compound, symmetry, method, remark, result
Th3Na2Ge3, "P6_3/mcm, #193", r²SCAN+rVV10, -, unit cell volume (Z = 2) 415.8 Å³
IrTiHf2Si4, "Pm, #6", PBEsol, -, unit cell volume 123.1 Å³; number of formula units Z 1
K2Li2STe, P4mm, r²SCAN, -, unit cell volume 154.4 Å³; number of formula units Z 1; volume per atom 25.74 Å³
AlMn2V, "I4/mmm, #139", SevenNet-0 (machine-learned potential), -, unit cell volume 98.56 Å³; number of formula units Z 2
NbNS4, P-1, r²SCAN+rVV10, -, unit cell volume 283.4 Å³; number of atoms in the cell 12
Na3As-type trilithium phosphide, -, r²SCAN, -, unit cell volume (8 atoms) 116.1 Å³
ZnCu2I4, "P-42m, #111", PET-OMat-S (machine-learned potential), -, unit cell volume 223.6 Å³; number of formula units Z 1; volume per atom 31.94 Å³
AlNO4, "P3_121, #152", r²SCAN, -, unit cell volume (18 atoms) 177.1 Å³
potassium hexachloroplumbate(IV) (K2PbCl6), "P-3m1, #164", PBEsol, -, unit cell volume 261.5 Å³; number of formula units Z 1; volume per atom 29.05 Å³
PtIr5, "P4/mmm, #123", PBEsol, -, unit cell volume (6 atoms) 85.30 Å³; volume per atom 14.22 Å³
Rh2Si2Se, P63/mmc, r²SCAN+rVV10, -, unit cell volume (Z = 2) 159.6 Å³
bcc gold, -, revPBE, -, unit cell volume (2 atoms) 37.05 Å³; volume per atom 18.53 Å³
Ga2B4N5As, "P3m1, #156", r²SCAN+rVV10, -, unit cell volume 126.3 Å³; number of atoms in the cell 12
Sc4AsSb2Bi, "P2/m, #10", PBEsol, -, unit cell volume (8 atoms) 189.8 Å³
C18H10Cl2, "P-1, #2", CHGNet 0.3.0+D3(BJ) (machine-learned potential), doubtful: it relaxed to a cell whose proportions differ from the given one's by over 8%, unit cell volume (Z = 2) 629.0 Å³; volume per atom 10.48 Å³
BeNb4C2, "Cmcm, #63", r²SCAN, -, unit cell volume 367.6 Å³; number of atoms in the cell 28